Computed values

formula, symmetry, method, volume of the conventional unit cell (12 atoms) [Å³]
orthorhombic Ca1 Sn1 Sr1, "Pnma, #62", r2SCAN+rVV10, 413.9